Computed values

crystal	symmetry	functional	result
CaSiO3	R-3c, #167	PBEsol	unit cell volume (hexagonal axes, 30 atoms) 407.3 Å³
TiSiO4	I-4, #82	PBEsol	unit-cell volume (Z = 2) 247.2 Å³